{"compound": "CoPt8", "space_group": "I4/mmm", "method": "HSE06", "remark": "doubtful", "cell volume V [Å³]": 269.1, "number of formula units Z": 2}
{"compound": "HgMg2S4Zn", "space_group": "R3m", "method": "OFR2", "unit cell volume (hexagonal axes, 24 atoms) [Å³]": 535.0}